Simulation summary

DFT-HSE06 predicts that Ta2RuPdSn2 (I-42d) has a calculated smallest direct band-gap energy E$_g$,dir of 1.59 eV, a calculated band-gap energy (incl. SOC) of 1.07 eV and a calculated direct band gap with SOC of 1.39 eV.
r2SCAN+rVV10 predicts that C$_{11}$H$_{16}$ClN$_3$O$_6$S$_2$ (P$\bar{1}$, no. 2) has a calculated smallest direct band-gap energy E$_g$,dir of 3.43 eV.
r2SCAN+rVV10 gives BiBr2F (Immm) a calculated smallest direct band-gap energy E$_g$,dir of 3.08 eV and a calculated band-gap energy (incl. SOC) of 2.16 eV.
DFT-HSE06 predicts that SiAs4Te8 (F-43m) has a calculated smallest direct band-gap energy E$_g$,dir of 1.34 eV.
DFT-HSE06 predicts that SrGd$_2$O$_4$ (Pnma, no. 62) has a calculated smallest direct band-gap energy E$_g$,dir of 5.07 eV and a calculated band-gap energy (incl. SOC) of 5.04 eV.
r2SCAN+rVV10 predicts that K$_2$MnPo$_2$ (Ibam, no. 72) has a calculated smallest direct band-gap energy E$_g$,dir of 2.10 eV and a calculated band-gap energy (incl. SOC) of 1.55 eV.
GW (G0W0@r2SCAN) predicts that ErBi2O4I (P4/mmm) (remark: 4f levels left out) has a calculated smallest direct band-gap energy E$_g$,dir of 3.25 eV, a quasiparticle residue at the top of the valence band of 0.79 and a CBM quasiparticle weight Z of 0.83.
DFT-HSE06 gives Rb$_4$IrO$_6$ (R$\bar{3}$c, no. 167) a calculated smallest direct band-gap energy E$_g$,dir of 1.33 eV.